Calculated properties

Sr3Sb2 in No. 164 by r²SCAN+rVV10 => E above hull 26 meV/atom, cohesive energy (E_coh) 3.52 eV atom⁻¹, density ρ 4.41 g/cm^3, energy of formation including the spin-orbit interaction -1.231 eV atom⁻¹